r²SCAN+rVV10 predicts that HgIn₂SiTe₄ in I-42m, tetragonal has a volume of the conventional unit cell (16 atoms) of 489.0 Å³.
PBE gives Zr₃NbN₄ in Imma, orthorhombic a unit cell volume of 377.4 Å³ and a number of atoms in the cell of 32.
SCAN+rVV10 gives MgTiIrTl in F-43m, cubic a cell volume V (Z = 4) of 263.0 Å³.
PET-MAD-S 1.6 (machine-learned potential) predicts that Ge₅S₂Se₂Te in R3m, rhombohedral has a unit cell volume (hexagonal axes) of 705.6 Å³ and a number of atoms in the cell of 30.
PET-OMat-S (machine-learned potential) predicts that TiB in Pnma has a cell volume of 85.46 Å³ and a number of formula units Z of 4.
rev-vdW-DF2 gives Ca3SeTe2 in Immm a volume of the unit cell of 360.6 Å³, a number of atoms in the cell of 12 and a volume per atom of 30.05 Å³.
PBE gives Hf3GeO8 in P-4m2 a conventional cell volume (12 atoms) of 133.0 Å³.
PBEsol gives NbPt₂ in Immm, orthorhombic a unit cell volume (6 atoms) of 93.11 Å³.
PBEsol predicts that orthorhombic LaInO₃ has a cell volume V of 278.6 Å³ and a number of atoms in the cell of 20.
r2SCAN gives NaGaTe2 in I-42d a cell volume of 541.4 Å³ and a number of atoms in the cell of 16.
rigid-ion Morse (force field) predicts that α-Al₂O₃ in R-3c, rhombohedral has a unit cell volume (hexagonal axes, Z = 6) of 250.1 Å³.
MACE-MPA-0 (machine-learned potential) gives Na₂AgAuSe₂ in P-6m2, hexagonal a cell volume V (Z = 1) of 145.8 Å³.